{"formula": "F1 Mo1 Nb15 O40", "sg": "No. 5", "xc": "r²SCAN", "b-axis hole effective mass [m_0]": 2.7, "hole effective mass at 6° from the c axis [m_0]": 12}